Simulation summary

| Compound | Symmetry | Case | Theory | Remark | Mean electron effective mass [m_e] | lab value |
|---|---|---|---|---|---|---|
| w-AlN | - | (0001) plane strained biaxially by -2.25%, remaining dimensions unchanged | AM05 | - | 0.31 | - |
| orthorhombic Bi2WO6 | Fmm2 | - | r²SCAN | - | 1.50 | - |
| trigonal CaMg2Sb2 | P-3m1 | at 3 gigapascals | GGA-PBEsol | - | 0.29 | - |
| orthorhombic LiCaSb | Pnma | - | r²SCAN, without spin-orbit coupling | - | 0.51 | - |
| cubic ordered In0.75Ga0.25P | P-43m | - | WC | - | 0.07 | - |
| wurtzite BP | - | (11-20) plane strained biaxially by +2.4%, remaining dimensions unchanged | DFT-LDA | - | 0.34 | unstrained BP (zincblende, F-43m): electron mass = 0.67 m_e (300 K) |
| tetragonal LuNbO4 | I4_1/amd | - | GGA-PBEsol | - | 0.99 | - |
| trigonal TiSiC2 | P3m1 | +2% [0001] uniaxial strain, lateral dimensions fixed | GLLB-SC | doubtful | 0.39 | - |
| ilmenite-type MgGeO3 | R-3 | at 4 GPa | BLYP | - | 0.35 | - |
| zinc-blende GaP | F-43m | - | DFT-LDA | - | 0.30 | electron mass = 0.35 m_e (zincblende, X minimum) |
| tetragonal ordered Ge2.5Sn0.5N4 | I-4 | - | GGA-PBEsol | - | 0.18 | - |
| cubic RbAg3Br4 | Pm-3m | - | r²SCAN | - | 0.24 | - |
| zinc-blende AlP | - | biaxial ε∥ = -1%, (001) plane | r²SCAN | - | 0.32 | - |
| LiSi6S | R-3m | - | r²SCAN+rVV10, without spin-orbit coupling | - | 0.36 | - |
| trigonal BeZnS2 | P3m1 | +3% [0001] uniaxial strain, lateral dimensions fixed | WC | - | 0.23 | - |
| NaInO2 | R-3m | - | TASK | - | 0.37 | - |
| tetragonal LiBGeS4 | I-4 | - | GGA-PBEsol | - | 1.04 | - |
| rhombohedral GaAcO3 | R-3c | - | r²SCAN | - | 0.32 | - |
| GaAl2BN4 | I-42m | - | rVV10 | - | 0.41 | - |
| rhombohedral NaInSe2 | R-3m | - | PW91 | - | 0.34 | - |
| cubic BaCd3F8 | Pm-3m | - | GGA-PBEsol | - | 0.43 | - |
| cubic Rb2Te | Fm-3m | lattice fixed to that of Rb2Se | GGA-PBE | - | 0.30 | - |
| tetragonal ordered CdS0.5Se0.5 | P-4m2 | - | GGA-PBEsol | - | 0.08 | - |
| monoclinic LiBiCl4 | C2/m | - | PBE+D3(BJ) | - | 0.78 | - |